{"compound": "orthorhombic AlBiNaSb3", "space_group": "Pnma, no. 62", "system": "temperature: 600, bands: hse06, carriers: electrons, doping: 19", "method": "AMSET without the carriers' screening of phonons (r2SCAN's bands fitted to HSE06's, with spin-orbit coupling)", "thermoelectric power from AMSET for 10¹⁹ electrons/cm³ at 600 K [uV/K]": -286, "AMSET-calculated power factor (PF) at 600 K, maximised over electron concentration [μW/(cm K²)]": 21.5, "(S²σ)_max along the best-performing axis (n-type, T = 600 K, AMSET) [μW/(cm K²)]": 34.1, "AMSET n-type PF_best/PF_worst at 600 K and the optimal doping for the best axis": 49.8, "ZT at optimal n-type doping (T = 600 K, assumed κL)": 0.79}